Computed values

Compound; Symmetry; Case; Method; Remark; Result; experiment
cubic Ca(110)/cubic Ge(110) interface, coincidence cell 3; -; -; r²SCAN+rVV10; -; "shortest nearest-neighbor distance across the interface 2.89 Å; interface dipole -1.65 eV"; -
half-Heusler YbPdBi; -; -; r²SCAN+rVV10; -; "plasma frequency 2.46 eV; Fermi-surface rms average of vF 1.34 ×10⁵ m/s; figure of merit ρ0λ 20.3 ×10⁻¹⁶ Ω m²"; -
wurtzite CuH; -; -; r²SCAN0; -; bulk modulus 108 GPa; bulk modulus 72.5 GPa (298 K, DAC XRD compression)
VRhIrZn; F-43m, no. 216; -; r2SCAN; -; "magnitude of the V spin magnetic moment with spin-orbit coupling 0.65 Bohr magnetons; magnitude of the Rh spin magnetic moment with spin-orbit coupling 0.31 Bohr magnetons; total spin moment (SOC included) 1.01 μB per formula unit"; -
rock-salt NdTe; -; -; r²SCAN+rVV10; -; "λ_dip (reflectance) 490 nm; reflectivity at the dip wavelength 10 %"; -
PbO2; Pnma; Pd substituting for Pb, 1 in 8; r2SCAN; -; energy of substitution 1.89 eV; -
interface of Al0.125Ga0.875As0.1875Sb0.8125 with In0.1875Al0.8125As on InP(001); -; -; HSE06 with spin–orbit coupling; -; "conduction band offset of the second layer with respect to the first layer -0.075 eV; valence band offset of the first layer with respect to the second layer 1.025 eV; computed band gap Eg of the first layer 0.803 eV; computed band gap Eg of the second layer 1.753 eV"; -
WAs4; C2/c, no. 15; -; PBEsol; -; computed electronic band gap 0.00 eV; -
cubic NaBr(100)/orthorhombic KAuO2(010) interface; -; -; r²SCAN+rVV10; -; "ideal work of separation 0.172 J m-2; shortest nearest-neighbor distance across the interface 3.41 Å; interface dipole 0.309 eV"; -
KRbTe; F-43m; -; HSE06; -; average volume per atom 49.2 A^3/atom; -
InGaTe2; P3m1; +2.4% biaxial strain in the (0001) plane; HSE06+D3(BJ); -; average volume per atom 32.1 A^3/atom; -
ε-Ag2V4O11; C2/m; -; r2SCAN; -; "stiffness matrix element C11 115 GPa; stiffness matrix element C12 91.3 GPa; stiffness matrix element C13 41.3 GPa; stiffness matrix element C22 284 GPa; stiffness matrix element C23 89.0 GPa; stiffness matrix element C33 107 GPa"; -
CaCu2In2; C2/m, no. 12; -; r2SCAN; -; "stiffness matrix element C44 37.2 GPa; stiffness matrix element C55 21.2 GPa; stiffness matrix element C66 17.9 GPa; stiffness matrix element C15 -3.1 GPa; stiffness matrix element C25 6.4 GPa; stiffness matrix element C35 -16.9 GPa"; -
K4RaCl6; Cmcm, no. 63; -; r²SCAN+rVV10; -; "energy above hull (E_hull) 34 meV per atom; atomisation energy per atom 3.64 eV atom⁻¹; ρ_calc 2.86 g/cm3; spin-orbit-corrected formation energy per atom -2.439 eV atom⁻¹"; -
beta-MnB; -; -; r²SCAN+DMFT at 600 K with a fixed double counting, paramagnetic, with an assumed rate for phonons; -; DMFT resistivity in the paramagnetic state at 600 K 89 μΩ cm; -
CO2; R-3m, no. 166; -; HSE06+BSE; -; "binding energy E_bind of the lowest momentum-direct exciton 5.167 eV; optical gap (lowest bright exciton) 7.769 eV; lowest photon energy hν with α ≥ 10 μm⁻¹ 7.553 eV; reflectance R at λ = 589 nm 4.076 %; optical constant n at 589 nm 1.506"; CO2 (solid, Pa-3): refractive index 1.41 (at 589 nm)
Rh2Bi3; P63/mmc; -; r2SCAN; -; "450 nm reflectance 49 %; 550 nm reflectance 60 %; 633 nm reflectance 68 %; 650 nm reflectance 69 %"; -
Mg3Al; P63/mmc, no. 194; -; r2SCAN; -; "450 nm reflectance 86 %; 550 nm reflectance 85 %; 633 nm reflectance 85 %; 650 nm reflectance 85 %"; -
Cu6InGe; P-6m2, no. 187; -; r2SCAN; -; average volume per atom 13.2 A^3/atom; -
P-3m1 ZrS2(0001) on Fm-3m HfO2(111); -; -; r²SCAN+rVV10 with HSE06 band edges; -; "valence band offset of the film with respect to the substrate 0.589 eV; conduction band offset of the film with respect to the substrate -3.17 eV"; -
Ca2HfZrO6; P21/c, no. 14; Ca on the Zr site (CaZr); r²SCAN with HSE06 band edges; further charges may be stable; full width at half maximum of the emission band at 300 K for electron capture at charge -1 0.69 eV; -
Ba4RhO6 (10-11) surface; R-3c, no. 167; terminated by a half layer of Ba, with O beneath, from the bulk band edges; r2SCAN; The ionisation energy lies outside the usual range, so it may be wrong; surface EA 1.49 eV; -
FrPtF6; R-3m, no. 166; substitutional Ag on the Pt site (AgPt), 1 in 4; mBEEF; -; mean density of states in a window of roughly ±0.4 eV centred on EF 0.752 states/eV per atom; -
Zr6RhTe2; P-62m, no. 189; -; r2SCAN; -; computed electronic band gap 0.00 eV; -
a-Si2N2O; -; substitutional P on the O site (PO); HSE06; "this method failed its lab check in oxides; a learned potential made the glass"; "standard deviation over sites of the +1/0 transition level above the valence band edge 0.52 eV; standard deviation over sites of the 0/-1 transition level above the valence band edge 0.69 eV; standard deviation over sites of the +1/-1 transition level above the valence band edge 0.55 eV"; -
Ca3In2As4; C2/c, no. 15; -; r²SCAN+rVV10; -; "In–As nearest-neighbor distance 2.61 Å; Ca–As nearest-neighbor distance 2.89 Å"; -
ilmenite-type NaNbO3; R-3, no. 148; +1% biaxial strain in the (0001) plane; SevenNet-l3i5 (machine-learned potential); -; "energy relative to the unstrained structure 2.122 meV per atom; average in-plane stress (tensile positive) 2.504 GPa"; -
W2Mo2NbCrC6; Cm, no. 8; -3.6% biaxial strain in the (001) plane; HSE06; -; "mean density of states in a window of roughly ±0.4 eV centred on EF 0.222 states/eV per atom; energy relative to the unstrained structure 69.94 meV per atom; average in-plane stress (tensile positive) -32.91 GPa"; -
YTiNi; P4/nmm, no. 129; -; r2SCAN; -; "unscreened plasma energy ħω_pl 3.3 eV; Fermi-surface rms of the electron group velocity 0.28 ×10⁶ m/s; logarithmic average phonon frequency ω_log 15 meV; λ-weighted rms phonon frequency √⟨ω²⟩ 19 meV; λ⟨ω²⟩ 170 meV²; λ-weighted median phonon energy 16 meV"; -
Ba6La2Ga4O15; Cc; -; r2SCAN; -; "n-type DOS effective mass 0.46 m0; effective density of states for electrons at T = 300 K 7.9e+18 per cm³; energy difference between the first and second conduction bands 0.19 eV; effective hole mass 5.9 m0; mdh* 4.8 m0; effective density of states for holes at T = 300 K 2.6e+20 per cm³"; -
TiVZn; P21/m, no. 11; -; r2SCAN; -; "absolute value of the nuclear quadrupole coupling constant of vanadium 2.52 MHz; highest-frequency V NQR line 0.540 MHz; main component Vzz of the EFG tensor at Zn 3.93 ×10²¹ V/m²; Zn quadrupolar asymmetry parameter ηQ 0.36; absolute value of the nuclear quadrupole coupling constant of zinc 11.6 MHz; highest-frequency Zn NQR line 3.40 MHz"; -
LiLa4Cu3O4Se4 (111) surface; P-42m, no. 111; -; r2SCAN; -; surface energy per unit area 0.80 J m-2; -